First-principles data

Compound	Symmetry	System	experiment	Functional	Result
cristobalite-type boron phosphate	I-4, no. 82	external pressure of 4.5 GPa	-	PBE+D3(BJ)	mean electron mass 0.64 electron masses
cubic Laves phase uranium dialuminide	-	-	band gap = 0 eV (a metal, no gap)	r2SCAN meta-GGA	calculated band gap 0.00 eV
manganese monosulfide	P3m1, no. 156	-	-	r2SCAN meta-GGA	net moment 0.00 μB per atom
SbTe₂Ti	P-3m1, no. 164	-	-	r2SCAN+rVV10	calculated band gap 0.00 eV
CsCl-type AlIr	-	-	a = 2.987 Å (B2, Ir-rich, nominal 49 at.% Al, powder metallurgy alloy, XRD), density = 13.709 g/cm³ (X-ray)	GGA-PBEsol	lattice constant a 2.989 Å; density 13.63 g/cm³; mean distance to the nearest neighbour 2.589 Å; mean distance from Ir to its 8 nearest neighbours 2.589 Å
K₂Pb₂S₃	I2₁3, no. 199	-	-	r2SCAN meta-GGA	highest vibration at Γ, without the longitudinal shift 292 cm⁻¹; frequency of the strongest infrared line 210 cm⁻¹; share of the strongest infrared line in the strength of all 52 %; strength of the strongest infrared line 1319 km/mol per formula unit; strength per volume of all the infrared lines 11.38 km/mol per Å³
BaB6	Pm-3m	-	-	r2SCAN meta-GGA	width of the hyperbolic range of photon energy 0.00 eV; chroma C* 1; lightness L* 63; redness a* 0.00; yellowness b* 1; share of sunlight that a flat surface absorbs 71 %
AgCsSm₂Te₄	Cmcm, no. 63	without spin polarization	-	GGA-PBE	volume 36.2 Å³ per atom